B1 calcium sulphide; SCAN; directionally averaged hole effective mass (harmonic mean) 0.522 m_0